Calculations on AgCoInF6 (P-31c) with r2SCAN+U yield a mh* (ab plane) of 9.9 m₀ and a mh* (∥ c) of 4.5 m₀.
With r2SCAN with spin–orbit coupling, we obtain for CoNi8 (I4/mmm) a spin magnetization μ₀M of 0.94 T.
With r2SCAN+rVV10, we obtain for K2YSbTe4 (P2/m) an energy above the convex hull of 3 meV per atom, an energy of cohesion of 3.51 eV/atom, a ρ_calc of 4.73 g/cm^3 and a heat of formation with spin-orbit effects included of -1.126 eV/atom.
Calculations on a vacant Te site (VTe) in K2Te (Fm-3m) with DD-RSH-CAM (remark: further charges may be stable) yield a (2+/+) charge transition level above the VBM of 1.79 eV, a (2+/+) charge transition level below the CBM of 2.45 eV, a (+/0) charge transition level above the VBM of 2.96 eV and a (+/0) charge transition level below the CBM of 1.27 eV.
With r2SCAN+rVV10 with HSE06 band edges, we obtain for substitutional S on the Cl site (SCl) in AuCl (I4_1/amd) an unpaired electron number in the q = 0 state of 1 and an unpaired electron number in the q = -1 state of 0.00.
With r²SCAN, we obtain for Y2Ag3AuAl4 (P-4m2) a NN Ag–Al separation of 2.48 Å, a NN Au–Al separation of 2.57 Å and a NN Y–Ag separation of 3.27 Å.
Calculations on Sr3SnSeS3 (R3m) with HSE yield a computed electronic band gap of 1.70 eV.
Calculations on interstitial Ag in amorphous AlN (mean over sites) with HSE (remark: this method failed its lab check in oxides; a learned potential made the glass; only 3 of 6 sites gave a value) yield an Anderson effective correlation energy U for the 0 charge state of -0.12 eV.